DFT (r2SCAN) gives HfTi2Ag (P4/mmm) a volume of 18.6 Å³/atom.
DFT (PBEsol) predicts that Cs2ThIBr5 (Cm) has a volume of 39.3 Å³/atom.
MACE-MPA-0 (machine-learned potential) predicts that BaSr2SnO (P4/mmm) has a volume of 29.6 Å³/atom.
hybrid DFT (HSE06) predicts that Cs2Li2ThO4 (C2/m) has a volume of 17.6 Å³/atom.
DFT (PBEsol) predicts that Pt3SiGe4 (R3m) has a volume of 19.2 Å³/atom.
r2SCAN+U predicts that K2CrO3 (C2/c) has a volume of 15.3 Å³/atom.
DFT (r2SCAN) predicts that Ag2CuPuO6 (C2/m) has a volume of 13.1 Å³/atom.
r2SCAN+rVV10 gives Zn3AsI3 (Pm) a volume of 30.4 Å³/atom.